Simulation summary

Task: estimate the r²SCAN+U+rVV10 result for CdI2-type VCl<sub>2</sub> in P-3m1.
Answer: conventional cell volume 64.56 Å³, number of atoms in the cell 3 and volume per atom 21.52 Å³

Q: What does DFT-PBEsol give for TaFeP in Pnma?
A: The conventional cell volume is 149.2 Å³, the number of formula units Z is 4 and the volume per atom is 12.43 Å³.

Task: estimate the BEEF-vdW result for HfPtS2Se2 in P-3m1.
Answer: conventional cell volume (Z = 1) 149.4 Å³

Q: What does BEEF-vdW give for InBiO<sub>2</sub> in P6<sub>3</sub>/mmc?
A: The conventional cell volume is 141.3 Å³ and the number of formula units Z is 2.

Q: What does HSE06+D3 give for FeBr2 in Pnnm?
A: The conventional cell volume (Z = 2) is 142.6 Å³.

Q: What does DFT-r2SCAN give for Ba<sub>2</sub>AgAs in Fm-3m?
A: The conventional cell volume (16 atoms) is 518.0 Å³.

Task: estimate the DFT-PBEsol result for KCuS in Cmcm.
Answer: conventional cell volume (Z = 4) 252.6 Å³ and volume per atom 21.05 Å³

Task: estimate the rSCAN result for Co2CuAl5 in Pm.
Answer: conventional cell volume (8 atoms) 103.3 Å³